First-principles data

Within r2SCAN, Y2Cu5Ga3 (Ibam) is found to have a states at the Fermi level per eV per atom of its element (Y 4d) of 0.87, a states at the Fermi level per eV per atom of its element (Cu 3d) of 0.13, a states at the Fermi level per eV per atom of its element (Ga 4s) of 0.046 and a states at the Fermi level per eV per atom of its element (Ga 4p) of 0.57.

YScGa6 (P-6m2) was studied in r2SCAN, where its states at the Fermi level per eV per atom of its element (Y 4d) equals 0.36, its states at the Fermi level per eV per atom of its element (Sc 3d) equals 0.55, its states at the Fermi level per eV per atom of its element (Ga 4s) equals 0.034 and its states at the Fermi level per eV per atom of its element (Ga 4p) equals 0.17.

Pt2As (C2/m, #12) was studied in r2SCAN, where its states at the Fermi level per eV per atom of its element (Pt 5d) equals 0.38, its states at the Fermi level per eV per atom of its element (As 4s) equals 0.093 and its states at the Fermi level per eV per atom of its element (As 4p) equals 0.32.

Mg6Pd5Sb (Immm, #71) was studied in r2SCAN, where its states at the Fermi level per eV per atom of its element (Pd 4d) equals 0.14, its states at the Fermi level per eV per atom of its element (Sb 5s) equals 0.045 and its states at the Fermi level per eV per atom of its element (Sb 5p) equals 0.34.

Within r2SCAN, La2Pd9Sn4 (P-3m1, #164) is found to have a states at the Fermi level per eV per atom of its element (La 5d) of 0.73, a states at the Fermi level per eV per atom of its element (La 4f) of 0.064, a states at the Fermi level per eV per atom of its element (Pd 4d) of 0.28, a states at the Fermi level per eV per atom of its element (Sn 5s) of 0.056 and a states at the Fermi level per eV per atom of its element (Sn 5p) of 0.55.

Within r2SCAN, La2CuGe3 (Fmmm, #69) is found to have a states at the Fermi level per eV per atom of its element (La 5d) of 0.62, a states at the Fermi level per eV per atom of its element (La 4f) of 0.056, a states at the Fermi level per eV per atom of its element (Cu 3d) of 0.071, a states at the Fermi level per eV per atom of its element (Ge 4s) of 0.014 and a states at the Fermi level per eV per atom of its element (Ge 4p) of 0.10.

Within r2SCAN, Ni5Rh2Cu (I4/mmm, #139) is found to have a states at the Fermi level per eV per atom of its element (Ni 3d) of 0.85, a states at the Fermi level per eV per atom of its element (Rh 4d) of 0.74 and a states at the Fermi level per eV per atom of its element (Cu 3d) of 0.24.

EuScAs (I4/mmm, #139) was studied in r2SCAN, where its states at the Fermi level per eV per atom of its element (Eu 5d) equals 0.48, its states at the Fermi level per eV per atom of its element (Eu 4f) equals 0.39, its states at the Fermi level per eV per atom of its element (Sc 3d) equals 0.59, its states at the Fermi level per eV per atom of its element (As 4s) equals 0.004 and its states at the Fermi level per eV per atom of its element (As 4p) equals 0.054.

Within r2SCAN, La2Mg3Ru2 (C2/m, #12) is found to have a states at the Fermi level per eV per atom of its element (La 5d) of 0.54, a states at the Fermi level per eV per atom of its element (La 4f) of 0.050 and a states at the Fermi level per eV per atom of its element (Ru 4d) of 0.62.

Within r2SCAN, Zr5AlSn2 (I4/mcm, #140) is found to have a states at the Fermi level per eV per atom of its element (Zr 4d) of 1.13, a states at the Fermi level per eV per atom of its element (Al 3p) of 0.17, a states at the Fermi level per eV per atom of its element (Sn 5s) of 0.013 and a states at the Fermi level per eV per atom of its element (Sn 5p) of 0.15.

Mg4ZnIn5 (P4/mmm) was studied in r2SCAN, where its states at the Fermi level per eV per atom of its element (Zn 3d) equals 0.009, its states at the Fermi level per eV per atom of its element (In 5s) equals 0.096 and its states at the Fermi level per eV per atom of its element (In 5p) equals 0.39.

YFe3Ge2 (P6_3/mmc, #194) was studied in r2SCAN, where its states at the Fermi level per eV per atom of its element (Y 4d) equals 0.55, its states at the Fermi level per eV per atom of its element (Fe 3d) equals 0.70, its states at the Fermi level per eV per atom of its element (Ge 4s) equals 0.024 and its states at the Fermi level per eV per atom of its element (Ge 4p) equals 0.24.

Sr2CaRh2 (Immm, #71) was studied in r2SCAN, where its states at the Fermi level per eV per atom of its element (Sr 4d) equals 0.33, its states at the Fermi level per eV per atom of its element (Ca 3d) equals 0.20 and its states at the Fermi level per eV per atom of its element (Rh 4d) equals 0.37.

Y2Cu3AuAl4 (P-4m2) was studied in r2SCAN, where its states at the Fermi level per eV per atom of its element (Y 4d) equals 0.87, its states at the Fermi level per eV per atom of its element (Cu 3d) equals 0.098, its states at the Fermi level per eV per atom of its element (Au 5d) equals 0.11 and its states at the Fermi level per eV per atom of its element (Al 3p) equals 0.39.

Within r2SCAN, Ti4Cr2C3As3 (C2/c, #15) is found to have a states at the Fermi level per eV per atom of its element (Ti 3d) of 0.87, a states at the Fermi level per eV per atom of its element (Cr 3d) of 0.91, a states at the Fermi level per eV per atom of its element (C 2p) of 0.060, a states at the Fermi level per eV per atom of its element (As 4s) of 0.007 and a states at the Fermi level per eV per atom of its element (As 4p) of 0.14.

Within r2SCAN, Pt4Ga3Ge (Pm, #6) is found to have a states at the Fermi level per eV per atom of its element (Pt 5d) of 0.18, a states at the Fermi level per eV per atom of its element (Ga 4s) of 0.057, a states at the Fermi level per eV per atom of its element (Ga 4p) of 0.31, a states at the Fermi level per eV per atom of its element (Ge 4s) of 0.060 and a states at the Fermi level per eV per atom of its element (Ge 4p) of 0.39.

Within r2SCAN, La5Pt2In (I4/mcm, #140) is found to have a states at the Fermi level per eV per atom of its element (La 5d) of 0.91, a states at the Fermi level per eV per atom of its element (La 4f) of 0.11, a states at the Fermi level per eV per atom of its element (Pt 5d) of 0.12, a states at the Fermi level per eV per atom of its element (In 5s) of 0.042 and a states at the Fermi level per eV per atom of its element (In 5p) of 0.66.

BaRh2Cu3 (Cmcm, #63) was studied in r2SCAN, where its states at the Fermi level per eV per atom of its element (Ba 5d) equals 0.29, its states at the Fermi level per eV per atom of its element (Rh 4d) equals 0.83 and its states at the Fermi level per eV per atom of its element (Cu 3d) equals 0.16.

Within r2SCAN+rVV10, Ca7Bi3O2 (Cmmm, #65) is found to have a states at the Fermi level per eV per atom of its element (Ca 3d) of 0.39, a states at the Fermi level per eV per atom of its element (Bi 6s) of 0.016, a states at the Fermi level per eV per atom of its element (Bi 6p) of 0.052 and a states at the Fermi level per eV per atom of its element (O 2p) of 0.025.

Within r2SCAN, La2Cu2AsO2Se (P4mm, #99) is found to have a states at the Fermi level per eV per atom of its element (La 5d) of 0.044, a states at the Fermi level per eV per atom of its element (La 4f) of 0.019, a states at the Fermi level per eV per atom of its element (Cu 3d) of 0.25, a states at the Fermi level per eV per atom of its element (As 4s) of 0.015, a states at the Fermi level per eV per atom of its element (As 4p) of 0.72 and a states at the Fermi level per eV per atom of its element (O 2p) of 0.018.

Y4BiAs2Se (P2/m) was studied in r2SCAN+rVV10, where its states at the Fermi level per eV per atom of its element (Y 4d) equals 0.39, its states at the Fermi level per eV per atom of its element (Bi 6s) equals 0.002, its states at the Fermi level per eV per atom of its element (Bi 6p) equals 0.098, its states at the Fermi level per eV per atom of its element (As 4s) equals 0.002, its states at the Fermi level per eV per atom of its element (As 4p) equals 0.057 and its states at the Fermi level per eV per atom of its element (Se 4p) equals 0.053.

Within r2SCAN, Zr2AlSi2 (Immm) is found to have a states at the Fermi level per eV per atom of its element (Zr 4d) of 0.74, a states at the Fermi level per eV per atom of its element (Al 3p) of 0.11 and a states at the Fermi level per eV per atom of its element (Si 3p) of 0.13.

MgInGaSn (F-43m) was studied in r2SCAN, where its states at the Fermi level per eV per atom of its element (In 5s) equals 0.071, its states at the Fermi level per eV per atom of its element (In 5p) equals 0.36, its states at the Fermi level per eV per atom of its element (Ga 4s) equals 0.085, its states at the Fermi level per eV per atom of its element (Ga 4p) equals 0.17, its states at the Fermi level per eV per atom of its element (Sn 5s) equals 0.046 and its states at the Fermi level per eV per atom of its element (Sn 5p) equals 0.28.

Within r2SCAN, Sc4PdGa (Cm, #8) is found to have a states at the Fermi level per eV per atom of its element (Sc 3d) of 0.76, a states at the Fermi level per eV per atom of its element (Pd 4d) of 0.11, a states at the Fermi level per eV per atom of its element (Ga 4s) of 0.016 and a states at the Fermi level per eV per atom of its element (Ga 4p) of 0.40.

La7Bi3N2 (I4/mmm, #139) was studied in r2SCAN+rVV10, where its states at the Fermi level per eV per atom of its element (La 5d) equals 1.12, its states at the Fermi level per eV per atom of its element (La 4f) equals 0.15, its states at the Fermi level per eV per atom of its element (Bi 6s) equals 0.007, its states at the Fermi level per eV per atom of its element (Bi 6p) equals 0.13 and its states at the Fermi level per eV per atom of its element (N 2p) equals 0.079.

Within r2SCAN, Sc3Zr2In (Pmc2_1, #26) is found to have a states at the Fermi level per eV per atom of its element (Sc 3d) of 0.60, a states at the Fermi level per eV per atom of its element (Zr 4d) of 0.74, a states at the Fermi level per eV per atom of its element (In 5s) of 0.012 and a states at the Fermi level per eV per atom of its element (In 5p) of 0.28.

Within r2SCAN, CuAl4 (I4/m, #87) is found to have a states at the Fermi level per eV per atom of its element (Cu 3d) of 0.12 and a states at the Fermi level per eV per atom of its element (Al 3p) of 0.24.

filled skutterudite BaRu4P12 was studied in r2SCAN, where its states at the Fermi level per eV per atom of its element (Ba 5d) equals 0.11, its states at the Fermi level per eV per atom of its element (Ru 4d) equals 0.42 and its states at the Fermi level per eV per atom of its element (P 3p) equals 0.14.

YAu2ZnGa (I-4m2, #119) was studied in r2SCAN, where its states at the Fermi level per eV per atom of its element (Y 4d) equals 0.71, its states at the Fermi level per eV per atom of its element (Au 5d) equals 0.083, its states at the Fermi level per eV per atom of its element (Zn 3d) equals 0.009, its states at the Fermi level per eV per atom of its element (Ga 4s) equals 0.057 and its states at the Fermi level per eV per atom of its element (Ga 4p) equals 0.61.

Ta2P5 (Pnma) was studied in r2SCAN, where its states at the Fermi level per eV per atom of its element (Ta 5d) equals 0.74 and its states at the Fermi level per eV per atom of its element (P 3p) equals 0.22.

W2RhIr2B5 (Imm2, #44) was studied in r2SCAN, where its states at the Fermi level per eV per atom of its element (W 5d) equals 0.46, its states at the Fermi level per eV per atom of its element (Rh 4d) equals 0.48, its states at the Fermi level per eV per atom of its element (Ir 5d) equals 0.47 and its states at the Fermi level per eV per atom of its element (B 2p) equals 0.083.

Zr2MoRh (Fm-3m, #225) was studied in r2SCAN, where its states at the Fermi level per eV per atom of its element (Zr 4d) equals 0.48, its states at the Fermi level per eV per atom of its element (Mo 4d) equals 1.14 and its states at the Fermi level per eV per atom of its element (Rh 4d) equals 0.37.